Simulation summary

Calculations on CdSnF4 [Aem2] with r²SCAN+rVV10, an upper bound yield a potential well depth ΔE of the polar state of 36.7 meV per atom and an energy barrier for polarization reversal of 36.7 meV per atom. With PBEsol, an upper bound, we obtain for Mg2ScNbO6 [R3] a potential well depth ΔE of the polar state of 45.8 meV per atom. With r²SCAN, an upper bound, we obtain for AlSnF5 [P2_1] a potential well depth ΔE of the polar state of -3.2 meV per atom. With r²SCAN+rVV10, an upper bound, we obtain for PbSnF4 (lead tin tetrafluoride) [Aem2] a potential well depth ΔE of the polar state of 2.4 meV per atom and an energy barrier for polarization reversal of 2.4 meV per atom.